Calculated properties

| Formula | Symmetry | Method | Number of electrons in occupied 2p states per O atom | Centroid of the occupied O 2p PDOS (E_VBM = 0) [eV] | Number of electrons in occupied 5s states per Te atom | Centroid of the occupied Te 5s PDOS (E_VBM = 0) [eV] | Number of electrons in occupied 5p states per Te atom | Centroid of the occupied Te 5p PDOS (E_VBM = 0) [eV] |
|---|---|---|---|---|---|---|---|---|
| tetragonal La₂Ag₂O₂TeSe | P4mm | r2SCAN | 4.7 | -3.42 | 1.8 | -10.96 | 4.7 | -2.27 |